1. La2IrPt3As4 (P-4m2): r²SCAN La 5d PDOS at E$_{F}$ (states/eV/La atom) 0.24, La 4f PDOS at E$_{F}$ (states/eV/La atom) 0.052, Ir 5d PDOS at E$_{F}$ (states/eV/Ir atom) 0.88, Pt 5d PDOS at E$_{F}$ (states/eV/Pt atom) 0.20, As 4s PDOS at E$_{F}$ (states/eV/As atom) 0.026, As 4p PDOS at E$_{F}$ (states/eV/As atom) 0.17
2. B$_{4}$PAsSb$_{2}$ (Pmm2, #25), pressurized to 12 GPa: r²SCAN lowest optical phonon frequency at Γ (imaginary shown as negative) 112.7 cm-1, Tr(κ$_{L}$)/3 at 300 K 199.2 W m-1 K-1, directionally averaged lattice thermal conductivity at 300 K without isotope scattering 239.2 W m-1 K-1
3. SnScCuSe$_{3}$ (P2$_{1}$/m, #11), Sn-119 Moessbauer spectrometry: r²SCAN Sn isomer shift δ (vs. CaSnO$_{3}$ or SnO$_{2}$) 3.95 mm/s, QS(Sn) 0.29 mm/s, electric field gradient V$_{zz}$ at Sn -3.14 ×10²¹ V/m², asymmetry parameter of the electric field gradient at Sn 0.88
4. scheelite-structured BaWO$_{4}$(001) covered by Ir(111): r2SCAN+rVV10 with HSE06 band edges barrier height Φ$_{Bn}$ 2.42 eV
5. Y4Zr3N8 (P4132): r²SCAN calculated density 5.74 g/cm^3, decomposition energy ΔE$_{d}$ (compound minus competing phases) 46 meV/atom, E$_{coh}$ 6.66 eV/atom
6. NbAl2Mn3 (P4/mmm): LDA (VWN) average DOS within approximately ±0.2 eV of the Fermi level 1.074 states/eV per atom, spin polarization near the Fermi level -50.29 %
7. LaCaSrSbO$_{6}$ (Pc, #7): r2SCAN shifted to the HSE06 gap refractive index at 589 nm approximately along c* 1.91, refractive index n along [010] at λ = 589 nm 1.93, RI at 589 nm (vibration direction 8° from a) 1.93
8. Li4HgAs2 (R-3m): r²SCAN density of states effective mass for electrons 1.6 m_0, conduction band effective density of states N$_{c}$ at 300 K 5e+19 cm⁻³, spacing of the two lowest CBs 1.39 eV, hole effective mass m$_{h}$* 0.67 m_0, m$_{h}$* (DOS) 1.4 m_0, effective valence band density of states (300 K) 4e+19 cm⁻³
9. lawrencite (FeCl2) (R-3m): vdW-DF-cx ΔE$_{f}$ -0.85 eV/atom [expt.: formation enthalpy = -342 kJ/mol (298 K)]
10. Mn$_{2}$K$_{2}$RbF$_{7}$ (I4/mmm, #139): r2SCAN+U K quadrupolar coupling constant C$_{Q}$ (absolute value) 2.27 MHz, K NQR frequency ν$_{NQR}$ (highest line) 1.14 MHz, electric field gradient V$_{zz}$ at Mn -0.64 ×10²¹ V/m², asymmetry parameter of the electric field gradient at Mn 0.00, Mn quadrupolar coupling constant C$_{Q}$ (absolute value) 5.12 MHz, Mn NQR frequency ν$_{NQR}$ (highest line) 1.54 MHz
11. Ag$_{2}$CoLa$_{4}$ (C2/m, #12): r²SCAN (remark: metallic, and in good metals electrons carry most of the heat) ratio of bulk modulus to shear modulus 3.04, longitudinal sound velocity 2.69 km s⁻¹, transverse sound velocity 1.29 km s⁻¹, average elastic wave velocity v$_{m}$ 1.45 km s⁻¹, Debye temperature 140 K, amorphous limit of the lattice thermal conductivity 0.31 W m-1 K-1
12. WSrBa$_{2}$O$_{6}$ (Fm$\bar{3}$m, #225): r2SCAN+D3(BJ)-ATM lowest optical phonon frequency at Γ (imaginary shown as negative) -138.9 cm-1, average high-frequency dielectric constant 4.102, static refractive index n(0) averaged over directions 2.025, linear birefringence (e-ray index minus o-ray index) 0.000